formula, symmetry, method, remark, energy of formation [eV/atom]
Ga4B2As5Sb, P3m1, rSCAN, doubtful: it includes the strain energy of another functional's geometry, -0.1
triclinic V₇SbO₂₀, P1, r2SCAN+rVV10, -, -2.4